Simulation summary

formula; symmetry; functional; remark; computed onset above band gap [eV]; onset of direct absorption at 10 per μm [eV]; direct absorption at 589 nm [per μm]; efficiency of an ideal solar cell 0.5 μm thick by direct absorption [%]
Sr5Ge2Te2; Cmce; r2SCAN+rVV10 shifted to the HSE06 gap; -; 0.03; 1.77; 17; 32.3
BaSe3; P-42_1m; r2SCAN+rVV10 shifted to the HSE06 gap; -; 0.24; 2.93; 0.70; 17.6
Ag4HgSi2S7; Cc; r2SCAN shifted to the HSE06 gap; -; 0.43; 2.94; 0.00; 11.4
ordered Cs0.5Na0.5RuO4; C2/m; r2SCAN shifted to the HSE06 gap; -; 0.02; 2.57; 0.66; 15.9
schafarzikite-type MnSb2O4; -; r2SCAN+U shifted to the HSE06 gap; -; 0.15; 3.65; 0.00; 4.8
C13H11N3O3; Pc; r2SCAN+rVV10 shifted to the HSE06 gap; -; 0.06; 2.17; 0.00; 19.1
Li4TiIrO6; C2; r2SCAN shifted to the HSE06 gap; -; 0.15; 1.96; 25; 17.8
Cs3Ho3US8; R-3m; r2SCAN+rVV10 shifted to the HSE06 gap; 4f levels left out; 0.01; 4.65; 0.00; 5.5